DFT results

Calculations on Sc2LuS3 (P-3m1) with DFT-LDA yield a unit-cell volume of 103.3 Å³ and a number of atoms in the cell of 6.
Calculations on Ta5Sr3O15 (P4/mbm) with r2SCAN meta-GGA yield a unit-cell volume of 613.2 Å³ and a number of formula units Z of 2.
With DFT (PBEsol), we obtain for CaAg4P2 (R-3m) a unit-cell volume (hexagonal axes, Z = 3) of 378.8 Å³.
With DFT (PBEsol), we obtain for SrHOI (Pnma) a unit-cell volume (16 atoms) of 342.1 Å³.
With PET-OMat-S (machine-learned potential), we obtain for Ni3In2Sb2 (Cm) a unit-cell volume of 254.8 Å³ and a number of formula units Z of 2.
Calculations on Pd2GeSi (P21/m) with MACE-MPA-0 (machine-learned potential) yield a unit-cell volume of 124.3 Å³ and a number of formula units Z of 2.
With DFT (PBEsol), we obtain for NiCo3 (P4/mmm) a unit-cell volume of 41.44 Å³, a number of atoms in the cell of 4 and a volume per atom of 10.36 Å³.
Calculations on ordered NiHf0.5Zr0.5S3 (P2/m) with r2SCAN+rVV10 yield a unit-cell volume (40 atoms) of 746.8 Å³ and a volume per atom of 18.67 Å³.
With r2SCAN+D4, we obtain for Ag5Pt2H4 (Cmmm) a unit-cell volume (Z = 2) of 275.2 Å³.
Calculations on In8As7Sb (P-4m2) with DFT (PBEsol) yield a unit-cell volume of 463.5 Å³, a number of formula units Z of 1 and a volume per atom of 28.97 Å³.
Calculations on CuCa2O3 (Cmcm) with r2SCAN meta-GGA yield a unit-cell volume (24 atoms) of 312.7 Å³.
Calculations on Ga5P2As2Sb (Cm) with GFN1-xTB (tight binding) yield a unit-cell volume (20 atoms) of 483.9 Å³.
Calculations on AgGaSe2 (P42/m) with DFT (PBEsol) yield a unit-cell volume (Z = 2) of 237.4 Å³.
Calculations on BiSc2Se5 (C2/m) with r2SCAN+rVV10 yield a unit-cell volume of 817.9 Å³ and a number of atoms in the cell of 32.
With r2SCAN meta-GGA, we obtain for RhMo2Ti3 (P4/mmm) a unit-cell volume (Z = 1) of 91.97 Å³ and a volume per atom of 15.33 Å³.
Calculations on CoHf6S2 (P-62m) with PET-OMat-S (machine-learned potential) yield a unit-cell volume (Z = 1) of 160.5 Å³.